Calculated properties

Within DFT (r2SCAN), Ba3HfF10 [Cmcm] is found to have a specific heat at constant volume at 298 K of 0.396 J/(g K).

Ga<sub>2</sub>ZnSeS<sub>3</sub> [P1] was studied in DFT (r2SCAN), where its specific heat at constant volume at 298 K equals 0.415 J/(g K).

SbBO<sub>3</sub> [P2<sub>1</sub>/c] was studied in r2SCAN+rVV10, where its specific heat at constant volume at 298 K equals 0.452 J/(g K).

Within DFT (r2SCAN), ZnO [R3m] is found to have a specific heat at constant volume at 298 K of 0.490 J/(g K).

Y2TeSe2 [Immm] was studied in r2SCAN+rVV10, where its specific heat at constant volume at 298 K equals 0.259 J/(g K).

Sm2SnS5 [No. 55] was studied in DFT (r2SCAN), where its specific heat at constant volume at 298 K equals 0.317 J/(g K).

RbVBr3 [P63cm] was studied in r2SCAN+U+rVV10, where its specific heat at constant volume at 298 K equals 0.321 J/(g K).

IrNa<sub>3</sub>O<sub>4</sub> [Cmmm] was studied in DFT (r2SCAN), where its specific heat at constant volume at 298 K equals 0.487 J/(g K).

GaLi<sub>3</sub>Cs<sub>2</sub>O<sub>4</sub> [Ibam] was studied in DFT (r2SCAN), where its specific heat at constant volume at 298 K equals 0.476 J/(g K).

Within r2SCAN+rVV10, EuBr<sub>2</sub> [P4/n] is found to have a specific heat at constant volume at 298 K of 0.235 J/(g K).

Within r2SCAN+rVV10, AgGaTeSe [I212121] is found to have a specific heat at constant volume at 298 K of 0.250 J/(g K).

Within r2SCAN+U, Lu<sub>2</sub>CoS<sub>2</sub>O<sub>14</sub>Te<sub>2</sub> [P-1] is found to have a specific heat at constant volume at 298 K of 0.388 J/(g K).

Mg3SnTe4 [P2/c] was studied in r2SCAN+rVV10, where its specific heat at constant volume at 298 K equals 0.276 J/(g K).

CdBeSi<sub>2</sub>As<sub>4</sub> [I-4] was studied in DFT (r2SCAN), where its specific heat at constant volume at 298 K equals 0.365 J/(g K).

Within DFT (r2SCAN), YLiS<sub>2</sub> [R-3m] is found to have a specific heat at constant volume at 298 K of 0.574 J/(g K).

Within DFT (r2SCAN), alpha-Nb<sub>2</sub>CuO<sub>6</sub> is found to have a specific heat at constant volume at 298 K of 0.489 J/(g K).

CaVF4 [I41md] was studied in r2SCAN+U, where its specific heat at constant volume at 298 K equals 0.768 J/(g K).

ordered InAs<sub>0.75</sub>P<sub>0.25</sub> [Pmm2] was studied in r2SCAN+rVV10, where its specific heat at constant volume at 298 K equals 0.262 J/(g K).

Within DFT (r2SCAN), beta-Al2TiO5 [Cmcm] is found to have a specific heat at constant volume at 298 K of 0.739 J/(g K).